Calculated properties

Formula & Symmetry & Case & Functional & Remark & Result \\
\hline
YAlO3 (yttrium orthoaluminate) & Pnma & H at an interstitial site & r2SCAN with HSE06 band edges & - & transition level (1+/1-) above Ev 4.64 eV; transition level (1+/1-) below Ec 2.72 eV \\
Hg2As3Br & C2/c & S on Br's site & r2SCAN+rVV10 with HSE06 band edges & - & transition level (1+/1-) above Ev 0.59 eV; transition level (1+/1-) below Ec 0.87 eV \\
langasite-type NbAl3Ca3Si2O14 & - & Si vacancy & hybrid DFT (HSE06) & - & acceptor level (0/1-) above Ev 2.85 eV; acceptor level (0/1-) below Ec 2.75 eV; double acceptor level (1-/2-) above Ev 2.96 eV; double acceptor level (1-/2-) below Ec 2.63 eV; triple acceptor level (2-/3-) above Ev 4.03 eV; triple acceptor level (2-/3-) below Ec 1.56 eV \\
defect chalcopyrite Al2CdTe4 & - & Li dopant on a Cd site & r2SCAN+rVV10 with HSE06 band edges & further charges may be stable & acceptor level (0/1-) above Ev 0.40 eV; acceptor level (0/1-) below Ec 2.18 eV \\